Simulation summary

CrFeIr2 [P2/m] by OFR2 (remark: doubtful) => formation energy -0.13 eV per atom
CsAlBP2O8(OH) [P2_1/c] by r²SCAN (remark: without LO-TO splitting) => highest-frequency Γ mode without LO–TO splitting 3805 cm-1
MgMnRh14 [P4/mmm] by r²SCAN => formation energy -0.11 eV per atom
CsCl-type RhIn by r²SCAN => Im ε_inter at ħω = 0.5 eV 17, Im ε_inter at ħω = 0.75 eV 22, Im ε_inter at ħω = 1 eV 19, Im ε_inter at ħω = 1.25 eV 17, Im ε_inter at ħω = 1.5 eV 15, Im ε_inter at ħω = 2 eV 16
Ba2MgGe2O7 [P-421m] by r²SCAN (remark: signs depend on the cell's orientation) => lattice contribution to the linear electro-optic coefficient r41 0.37 pm/V, lattice contribution to the linear electro-optic coefficient r63 0.01 pm/V
Zr3Ni4Sb2As2 [I-42m] by r2SCAN shifted to the HSE06 gap => theoretical onset–gap separation (E_onset − E_gap) 0.59 eV, optical absorption edge at 10 μm⁻¹ (direct transitions only) 1.66 eV, optical absorption coefficient for vertical transitions at a wavelength of 589 nm 32 per μm, ideal solar cell efficiency for a 0.5 μm thick absorber with direct absorption only 15.1 %
Pt7Zn12 [Pbam] by r²SCAN => unscreened Drude plasma frequency ħω_p 5.85 eV, unscreened plasma energy (minimum over polarisation directions) 5.63 eV, ħω of the lowest plasmon 14.30 eV, localized surface plasmon resonance quality factor −ε_1/ε_2 at 633 nm 0.59, total solar absorptance of an opaque surface 35 %
ScHf2Ag [Pmma] by r²SCAN => unscreened Drude plasma frequency ħω_p 3.14 eV, unscreened plasma energy (minimum over polarisation directions) 2.54 eV, ħω of the lowest plasmon 14.09 eV, total solar absorptance of an opaque surface 42 %, fraction of daylight transmitted by a 10-nm-thick film 23 %, hyperbolic spectral bandwidth Δ(ħω) 0.00 eV
Sc5Ge3 [P6_3/mcm] by r2SCAN+rVV10 => formation energy -0.94 eV per atom
SrCo3Si2 [P6/mmm] by r²SCAN => absolute value of eQV_zz/h at the cobalt nucleus 35.5 MHz, frequency of the uppermost Co NQR line 7.61 MHz, silicon electric field gradient (V_zz) -2.18 ×10²¹ V/m², Si quadrupolar asymmetry parameter η_Q 0.00
Sc5SbBi4 [Immm] by PBEsol => lowest optical phonon frequency at Γ (imaginary shown as negative) 40.82 cm-1
B2PSb [R3m], +4.5% biaxial strain in the (11-20) plane by r²SCAN => out-of-plane strain ε_⊥ for the (11-20) orientation -1.078 %
Na5AuSe12 [P2_1] by r2SCAN+rVV10 => mean atoms-in-molecules (AIM) basin volume for Na 10.2 Å³, mean atoms-in-molecules (AIM) basin volume for Au 22.8 Å³, mean atoms-in-molecules (AIM) basin volume for Se 32.8 Å³
Se3S2 [Cc] by r2SCAN+D3(BJ) => CBM effective mass 0.76 m0
NiCu3Ga2 [C2/m] by r²SCAN => Im ε_inter at ħω = 3 eV 13, Im ε_inter at ħω = 5 eV 9.1
Tl3CeSb2Te6 [C2/m] by r2SCAN+rVV10 => atomic volume 34.6 Å³ per atom